DFT results

InAu₆O₈Cl (Fm3̄m) / r2SCAN meta-GGA / unscreened plasma energy of free electrons: 2.03 eV / lowest plasmon: 1.27 eV / width of clear window above plasmon: 0.00 eV / sunlight absorbed by an opaque piece: 70 % / daylight through a 10 nm film: 83 % / mean interband ε2 from 800 to 2500 nm: 4.8
NiMgP₂O₇ (C2) / r2SCAN+U / rms displacement along one axis at 0 K (Mg): 0.054 Å / rms displacement along one axis at 0 K (Ni): 0.042 Å / rms displacement along one axis at 0 K (P): 0.039 Å / rms displacement along one axis at 0 K (O): 0.059 Å
InGa4Sb5 (R3m), at 600 K / r2SCAN+rVV10 / median free path (heat carriers): 64 nm / median speed (heat carriers): 2.1 km/s / median lifetime (heat carriers): 32 ps
TiSnS2Se2 (Imm2) / PET-OMAD-S (machine-learned potential) / bulk modulus: 37 GPa
inverse spinel NiFe2O4 (Imma) / r2SCAN meta-GGA / formation energy: -1.59 eV/atom [expt.: NiFe2O4 (trevorite, Fd-3m): formation enthalpy -1.585 eV/atom (298 K)]
P-3m1 HfS2(0001) on Imm2 SrSi6N8(110) / r2SCAN+rVV10 / shortest distance across: 2.11 Å
TaAgF₆ (C2/m) / r2SCAN meta-GGA / electron mass (along b): 3.5 m_e / electron mass (at 9° from the normal to the bc plane): 6.3 m_e / electron mass (at 9° from c): 7.1 m_e
Mo₃Nb₈MnO₃₂ (P1) / HSE06 hybrid DFT / calculated band gap: 1.68 eV
Ag₂HPS₄ (P1) / PET-MAD-S 1.6 (machine-learned potential) / lowest optical phonon at the zone centre (negative if imaginary): 42.72 cm⁻¹
GeSi₃ (R3̄), +1% equibiaxial strain in (0001) / DFT (PBEsol) / density of states within about 0.2 eV of the Fermi level: 0.149 states/eV per atom / energy relative to the unstrained cell: 2.018 meV/atom / mean in-plane stress, positive in tension: 1.700 GPa
TaCdZnN₃ (Cm), (2,2) superlattice / r2SCAN meta-GGA / mean distance from Zn to its 4 nearest neighbours: 2.097 Å / mean distance from Cd to its 4 nearest neighbours: 2.242 Å
Zn₁₁PtSc (C2/m) / r2SCAN meta-GGA / mean Bader charge (Sc): 1.56 e / mean Bader charge (Pt): -1.31 e / mean Bader charge (Zn): -0.02 e